## Hf3B3N in P-3m1
a learned potential, on a structure that the potential relaxed and DFT didn't results
volume by a learned potential, on a structure that it relaxed and DFT didn't: 11.33 Å³ per atom
formation energy by a learned potential, on a structure that it relaxed and DFT didn't: -1.196 eV per atom
energy above rivals by a learned potential, on a structure that it relaxed and DFT didn't: 63 meV per atom

## Ti2NiB3 in Cmcm
a learned potential, on a structure that the potential relaxed and DFT didn't results
volume by a learned potential, on a structure that it relaxed and DFT didn't: 9.44 Å³ per atom
formation energy by a learned potential, on a structure that it relaxed and DFT didn't: -0.860 eV per atom
energy above rivals by a learned potential, on a structure that it relaxed and DFT didn't: 31 meV per atom

## AlVO3 in R-3
a learned potential, on a structure that the potential relaxed and DFT didn't results
volume by a learned potential, on a structure that it relaxed and DFT didn't: 9.23 Å³ per atom
formation energy by a learned potential, on a structure that it relaxed and DFT didn't: -2.995 eV per atom
energy above rivals by a learned potential, on a structure that it relaxed and DFT didn't: 31 meV per atom

## LiB3C3N2 in Pnma
a learned potential, on a structure that the potential relaxed and DFT didn't results
volume by a learned potential, on a structure that it relaxed and DFT didn't: 8.90 Å³ per atom
formation energy by a learned potential, on a structure that it relaxed and DFT didn't: -0.671 eV per atom
energy above rivals by a learned potential, on a structure that it relaxed and DFT didn't: 77 meV per atom

## Fe9Ga4Te3 in P6_3/m
a learned potential, on a structure that the potential relaxed and DFT didn't results
volume by a learned potential, on a structure that it relaxed and DFT didn't: 16.00 Å³ per atom
formation energy by a learned potential, on a structure that it relaxed and DFT didn't: 0.024 eV per atom
energy above rivals by a learned potential, on a structure that it relaxed and DFT didn't: 225 meV per atom